{"compound": "HfTi3N2", "space_group": "Amm2", "method": "AM05", "density of states N(E) averaged over approximately EF ± 0.2 eV [states/eV per atom]": 0.477}
{"compound": "WCo₅", "space_group": "Cmmm, orthorhombic", "method": "r²SCAN", "density of states N(E) averaged over approximately EF ± 0.2 eV [states/eV per atom]": 0.836, "spin polarization P close to the Fermi level [%]": -55.50, "largest atomic spin magnetic moment [Bohr magnetons]": 1.560}
{"compound": "LaAuGa2", "space_group": "R-3m", "system": "+1.5% biaxial strain in the (0001) plane", "method": "AM05", "density of states N(E) averaged over approximately EF ± 0.2 eV [states/eV per atom]": 0.462, "Fermi velocity averaged over the Fermi surface [10⁵ m/s]": 5.362, "energy difference ΔE with respect to the unstrained lattice [meV per atom]": 4.597, "mean in-plane stress σ∥ (positive = tensile) [GPa]": 2.430}
{"compound": "ordered Hf₀.₅Zr₀.₅", "space_group": "P6̄m2, hexagonal", "system": "(0001) in-plane biaxial strain of +2%", "method": "PBEsol", "density of states N(E) averaged over approximately EF ± 0.2 eV [states/eV per atom]": 0.951, "Fermi velocity averaged over the Fermi surface [10⁵ m/s]": 3.061, "energy difference ΔE with respect to the unstrained lattice [meV per atom]": 9.527, "mean in-plane stress σ∥ (positive = tensile) [GPa]": 3.423}
{"compound": "Mg₂NiCu₃", "space_group": "R3̄m, rhombohedral", "system": "same cell size and shape as Mg₂IrCu₃", "method": "LDA", "density of states N(E) averaged over approximately EF ± 0.2 eV [states/eV per atom]": 0.325}
{"compound": "Ta2AgCu", "space_group": "P4mm", "method": "r²SCAN", "density of states N(E) averaged over approximately EF ± 0.2 eV [states/eV per atom]": 0.843, "Fermi velocity averaged over the Fermi surface [10⁵ m/s]": 3.876, "direction-averaged Drude plasma frequency [eV]": 5.246, "in-plane Drude plasma frequency [eV]": 5.837, "intraband plasma frequency ωp (E ∥ c) [eV]": 3.797, "orientation-averaged ρλ product [10⁻¹⁶ Ω m²]": 8.537}
{"compound": "IrCo2Pt", "space_group": "P4/nmm", "system": "(100) surface, 5.6 Å film", "method": "r²SCAN", "density of states N(E) averaged over approximately EF ± 0.2 eV [states/eV per atom]": 0.935, "spin polarization P close to the Fermi level [%]": -27.31, "largest atomic spin magnetic moment [Bohr magnetons]": 2.159}
{"compound": "HfPd2Cu", "space_group": "P4/mmm", "system": "(110) surface, 4.7 Å film", "method": "HSE06", "remark": "doubtful", "density of states N(E) averaged over approximately EF ± 0.2 eV [states/eV per atom]": 0.383}
{"compound": "(101)-oriented Mg₄AlSn surface", "space_group": "P4/mmm, tetragonal", "system": "7.7-Å-thick slab", "method": "r²SCAN", "density of states N(E) averaged over approximately EF ± 0.2 eV [states/eV per atom]": 0.229}
{"compound": "NbW5V2", "space_group": "I4/mmm", "method": "PBEsol", "density of states N(E) averaged over approximately EF ± 0.2 eV [states/eV per atom]": 0.519, "GH [GPa]": 114.1, "Young's modulus (Voigt–Reuss–Hill average) [GPa]": 300.8, "elastic stiffness coefficient c11 [GPa]": 464.2, "elastic stiffness coefficient c12 [GPa]": 177.3, "elastic stiffness coefficient c13 [GPa]": 182.4}
{"compound": "Ba2MgAgAl4", "space_group": "C2/m", "system": "-0.8% uniaxial strain along [010]", "method": "TM", "density of states N(E) averaged over approximately EF ± 0.2 eV [states/eV per atom]": 0.683}
{"compound": "Zr4Pt2CN", "space_group": "P-3m1", "method": "HSE06", "density of states N(E) averaged over approximately EF ± 0.2 eV [states/eV per atom]": 0.576, "GH [GPa]": 70.32, "Young's modulus (Voigt–Reuss–Hill average) [GPa]": 187.2, "elastic stiffness coefficient c11 [GPa]": 250.5, "elastic stiffness coefficient c12 [GPa]": 118.5, "elastic stiffness coefficient c13 [GPa]": 160.3}
{"compound": "CaAg₂", "space_group": "Imma, orthorhombic", "system": "(001) in-plane biaxial strain of +2%", "method": "TPSS", "remark": "doubtful: the k-mesh, or the interpolation on it, may be too coarse", "density of states N(E) averaged over approximately EF ± 0.2 eV [states/eV per atom]": 0.398}
{"compound": "PuSi", "space_group": "Pm3̄m, cubic", "method": "r²SCAN", "density of states N(E) averaged over approximately EF ± 0.2 eV [states/eV per atom]": 2.610, "Fermi velocity averaged over the Fermi surface [10⁵ m/s]": 1.755, "spin polarization P close to the Fermi level [%]": 81.86, "largest atomic spin magnetic moment [Bohr magnetons]": 5.260, "energy relative to the Pnma phase [meV per atom]": 381.9}
{"compound": "Pt3Ni3Ge4", "space_group": "Cm", "method": "MS1", "density of states N(E) averaged over approximately EF ± 0.2 eV [states/eV per atom]": 0.440}
{"compound": "HfTe", "space_group": "Pnma, orthorhombic", "method": "PBEsol+SOC", "density of states N(E) averaged over approximately EF ± 0.2 eV [states/eV per atom]": 0.358}
{"compound": "B2 CoAl", "system": "shear strain of +1.5% between the [001] and [110] directions", "method": "r²SCAN", "density of states N(E) averaged over approximately EF ± 0.2 eV [states/eV per atom]": 0.398, "Fermi velocity averaged over the Fermi surface [10⁵ m/s]": 3.128, "energy difference ΔE with respect to the unstrained lattice [meV per atom]": 1.257, "shearing stress (τ) [GPa]": 2.419}
{"compound": "Ge5C3", "space_group": "P-4m2", "method": "GFN1-xTB (tight binding)", "density of states N(E) averaged over approximately EF ± 0.2 eV [states/eV per atom]": 0.339}
{"compound": "MgYPd₂", "space_group": "Fm3̄m, cubic", "system": "same cell size and shape as MgYAu₂", "method": "SCAN+rVV10", "density of states N(E) averaged over approximately EF ± 0.2 eV [states/eV per atom]": 0.501, "Fermi velocity averaged over the Fermi surface [10⁵ m/s]": 7.315}
{"compound": "Pt4Cu3Al3", "space_group": "P3m1", "system": "(11-20) surface, 4.2 Å film", "method": "HSE06", "remark": "doubtful", "density of states N(E) averaged over approximately EF ± 0.2 eV [states/eV per atom]": 0.261}
{"compound": "ZnScS₂", "space_group": "R3̄m, rhombohedral", "method": "SCAN", "density of states N(E) averaged over approximately EF ± 0.2 eV [states/eV per atom]": 0.564, "Fermi velocity averaged over the Fermi surface [10⁵ m/s]": 2.934}
{"compound": "K₂NaSmCl₆", "space_group": "Fm3̄m, cubic", "method": "PBEsol", "density of states N(E) averaged over approximately EF ± 0.2 eV [states/eV per atom]": 1.111, "spin polarization P close to the Fermi level [%]": 100, "largest atomic spin magnetic moment [Bohr magnetons]": 5.040}
{"compound": "Sb₂AgTe₄", "space_group": "P3m1, trigonal", "method": "HSE06", "density of states N(E) averaged over approximately EF ± 0.2 eV [states/eV per atom]": 0.366}
{"compound": "CrAg₃S₄", "space_group": "P4̄3m, cubic", "system": "same cell size and shape as CrAg₃Se₄", "method": "BLYP", "density of states N(E) averaged over approximately EF ± 0.2 eV [states/eV per atom]": 0.594, "spin polarization P close to the Fermi level [%]": 54.51, "largest atomic spin magnetic moment [Bohr magnetons]": 1.349}
{"compound": "Nb2W5", "space_group": "R-3m", "system": "-0.5% biaxial strain in the (0001) plane", "method": "r²SCAN+SOC", "density of states N(E) averaged over approximately EF ± 0.2 eV [states/eV per atom]": 0.374, "energy difference ΔE with respect to the unstrained lattice [meV per atom]": 1.100, "mean in-plane stress σ∥ (positive = tensile) [GPa]": -2.026}
{"compound": "NbZn2", "space_group": "Immm", "system": "on the lattice of NbPd2", "method": "HSE03", "density of states N(E) averaged over approximately EF ± 0.2 eV [states/eV per atom]": 0.926, "Fermi velocity averaged over the Fermi surface [10⁵ m/s]": 3.141}
{"compound": "ZnIrH₆", "space_group": "R3̄, rhombohedral", "method": "r²SCAN", "density of states N(E) averaged over approximately EF ± 0.2 eV [states/eV per atom]": 0.176}
{"compound": "LiSc₂CSn", "space_group": "P4/mmm, tetragonal", "method": "r²SCAN", "density of states N(E) averaged over approximately EF ± 0.2 eV [states/eV per atom]": 0.374}
{"compound": "InAg₂Sb", "space_group": "Pmmm, orthorhombic", "method": "PBEsol+SOC", "density of states N(E) averaged over approximately EF ± 0.2 eV [states/eV per atom]": 0.356}
{"compound": "(110)-oriented Heusler NbNi₂Ga surface", "space_group": "Fm3̄m, cubic", "system": "4.2-Å-thick slab", "method": "r²SCAN", "density of states N(E) averaged over approximately EF ± 0.2 eV [states/eV per atom]": 0.695}
{"compound": "ScPtRhIn", "space_group": "F4̄3m, cubic", "method": "HSE06", "density of states N(E) averaged over approximately EF ± 0.2 eV [states/eV per atom]": 0.600, "Fermi velocity averaged over the Fermi surface [10⁵ m/s]": 5.843}
{"compound": "Ir₅Ni₃", "space_group": "I4̄m2, tetragonal", "system": "(001) in-plane biaxial strain of -0.8%", "method": "HSE06", "density of states N(E) averaged over approximately EF ± 0.2 eV [states/eV per atom]": 0.948, "energy difference ΔE with respect to the unstrained lattice [meV per atom]": 2.396, "mean in-plane stress σ∥ (positive = tensile) [GPa]": -4.031}